* WNi₄Cu intermetallic in C2/m: r²SCAN W-site Vzz -9.53 ×10²¹ V/m², electric field gradient asymmetry η at the tungsten nucleus 0.90, Cu-site Vzz 2.91 ×10²¹ V/m², electric field gradient asymmetry η at the copper nucleus 0.43, modulus of the copper nuclear quadrupole coupling e²Qq/h 15.5 MHz, Cu NQR frequency ν_NQR (highest line) 7.97 MHz
* TlF₃ (thallium trifluoride) in Im-3: r²SCAN electron DOS mass mde 0.47 m0, effective conduction band density of states (300 K) 8.2e+18 cm^-3, spacing of the two lowest CBs 3.61 eV, effective mass (holes) 1.4 m0, hole DOS effective mass 6.6 m0, valence band effective density of states Nv at 300 K 4.2e+20 cm^-3
* orthorhombic GdTiO₃: PBEsol+U electronic dielectric constant 5.80, ε_ion 14.9, real part of the refractive index 2.41, refractive index anisotropy (Δn) 0.046, below-bandgap Fresnel reflectance 0.171, electronic part of the polarisability (αel) 8.64 Å³ per formula unit
* ordered Cd₀.₄Zn₀.₆O in R3m, lattice fixed to that of Mg₂Zn₃O₅: mBJ computed min. direct gap 1.519 eV; vs lab value: Cd0.4Zn0.6O (alloy, wurtzite, P63mc): optical gap = 2.95 eV (direct, electrodeposited polycrystalline film, optical transmission)